DFT results

[r2SCAN meta-GGA] Ag6CaGe4Mg2O12 (space group C2/m, #12): least plasma energy over polarisations = 0.01 eV, ratio of the second-greatest to the greatest of the three principal plasma energies = 1, share of sunlight that a flat surface absorbs = 53 %, transmittance of daylight through a film 10 nm thick = 97 %, plasmonic quality −ε1/ε2 at 633 nm = 0.00, reflectance at 633 nm = 53 %
[DFT (PBEsol)] MgPt2Al4 intermetallic (space group R-3m, #166), wavelength: 800, thickness: 10: least plasma energy over polarisations = 6.69 eV, ratio of the second-greatest to the greatest of the three principal plasma energies = 1, width of the clear window above the lowest plasmon = 0.00 eV, reflectance at 800 nm = 82 %, plasmonic quality −ε1/ε2 at 800 nm = 2.71, lightness L* = 69
[r²SCAN+rVV10] LaMnTe4 (lanthanum manganese telluride) (space group P4/nmm, #129): least plasma energy over polarisations = 0.03 eV, ratio of the second-greatest to the greatest of the three principal plasma energies = 1, share of sunlight that a flat surface absorbs = 51 %, transmittance of daylight through a film 10 nm thick = 72 %, plasmonic quality −ε1/ε2 at 633 nm = 0.00, reflectance at 633 nm = 40 %
[DFT (PBEsol)] Sc4ZrN4 (space group I4/m), wavelength: 555, thickness: 200: least plasma energy over polarisations = 2.71 eV, ratio of the second-greatest to the greatest of the three principal plasma energies = 1, reflectance at 555 nm = 22 %, plasmonic quality −ε1/ε2 at 555 nm = 0.00, lightness L* = 58, redness a* = 20